DFT results

When Cu2CdPbTe4 [Fmm2] is calculated with PET-OMat-S (machine-learned potential), the unit cell volume (32 atoms) is 1020 Å³.
When Ba2Fe3O8Y [P4/mmm] is calculated with PBEsol (remark: doubtful), the unit cell volume (Z = 1) is 168.0 Å³.
We ran vdW-DF on LaPd2As2 [I4/mmm] and found that its unit cell volume is 213.8 Å³ and its number of atoms in the cell is 10.
When BaCu2O2 [I4_1/amd] is calculated with r²SCAN, the unit cell volume is 329.8 Å³ and the number of formula units Z is 4.
We ran r2SCAN+rVV10 on CsFeSe2 [C2/c] and found that its unit cell volume is 508.3 Å³, its number of formula units Z is 4 and its volume per atom is 31.77 Å³.
When CaGaGeH [P3m1] is calculated with r2SCAN+rVV10, the unit cell volume (Z = 1) is 68.88 Å³ and the volume per atom is 17.22 Å³.
We ran PBEsol on AlCo3Mn2 [Cmmm] and found that its unit cell volume (Z = 2) is 133.4 Å³ and its volume per atom is 11.11 Å³.
When Ti4WRu5 [P4/mmm] is calculated with r²SCAN, the unit cell volume (10 atoms) is 144.5 Å³.